With DFT (LDA), we obtain for Ti3Cu2Zn (No. 123) a density of states within about 0.2 eV of the Fermi energy of 1.295 states/eV per atom, a spin polarisation near the Fermi level of -5.77 % and a highest spin magnetic moment among all atomic sites of 0.505 μ_B.